DFT results

| compound | symmetry | method | result |
|---|---|---|---|
| GeAs$_2$S$_2$Te$_2$ | R3m | rev-vdW-DF2 | unit cell volume (hexagonal axes) 499.0 Å³; number of formula units Z 3; volume per atom 23.76 Å³ |
| LiZn2Al | P-6m2 | DFT (r2SCAN) | volume of the conventional unit cell (Z = 1) 60.00 Å³ |
| CdP$_2$O$_6$ | P$\bar{3}$1m | DFT-PBEsol | unit cell volume (Z = 1) 87.54 Å³; volume per atom 9.727 Å³ |
| CaPbTi2O6 | Amm2 | MACE-MPA-0 (machine-learned potential) | unit-cell volume (20 atoms) 269.8 Å³; volume per atom 13.49 Å³ |
| rutile VO$_2$ | - | DFT-PBE | cell volume (Z = 2) 59.85 Å³ |
| AsI$_3$ | R$\bar{3}$ | r2SCAN+D3(BJ) | unit cell volume (hexagonal axes, Z = 6) 925.7 Å³; volume per atom 38.57 Å³ |
| Cu$_2$Al | Cmcm | DFT (r2SCAN) | unit cell volume (Z = 4) 147.4 Å³ |
| Ce$_3$ZrO$_8$ | Pm$\bar{3}$m | DFT (r2SCAN) | cell volume V (Z = 1) 153.3 Å³ |